ordered GaP0.75As0.25 (space group Amm2, orthorhombic) was studied in vdW-DF-cx, where its unit-cell volume (16 atoms) equals 344.2 Å³ and its volume per atom equals 21.51 Å³. Within r2SCAN, AuAg2Pd4 (space group Immm, orthorhombic) is found to have a unit-cell volume (14 atoms) of 222.6 Å³. Within PET-MAD-S 1.6 (machine-learned potential), ZrTi2Nb6 (space group C2/m) is found to have a cell volume V of 331.8 Å³, a number of formula units Z of 2 and a volume per atom of 18.43 Å³. AlCrTiC (space group P-3m1, trigonal) was studied in WC, where its unit cell volume (Z = 2) equals 98.02 Å³. Within PET-OMat-S (machine-learned potential), ZnCuSe2 (space group R3m, rhombohedral) is found to have a cell volume (hexagonal axes, Z = 3) of 265.4 Å³. Within r2SCAN, orthorhombic MoBi2O6 is found to have a conventional cell volume (36 atoms) of 501.8 Å³. rock-salt NbC (space group Fm-3m) was studied in PBEsol, where its unit cell volume (Z = 4) equals 88.12 Å³. rock-salt GaP (space group Fm-3m) was studied in PW91, where its unit cell volume equals 138.9 Å³, its number of atoms in the cell equals 8 and its volume per atom equals 17.36 Å³. Within r2SCAN, Au3Ca2Sr2 (space group R-3m, rhombohedral) is found to have a cell volume V (hexagonal axes, 21 atoms) of 610.3 Å³. Within SevenNet-l3i5 (machine-learned potential), AuInSe (space group P4/mmm, tetragonal) is found to have a conventional cell volume of 90.67 Å³ and a number of atoms in the cell of 3. Mg2CdS3 (space group Cc, monoclinic) was studied in PET-OMAD-S (machine-learned potential), where its unit cell volume (Z = 4) equals 557.4 Å³. PtGe2 (space group Pnnm, orthorhombic) was studied in LDA, where its volume of the conventional unit cell (6 atoms) equals 102.4 Å³ and its volume per atom equals 17.07 Å³.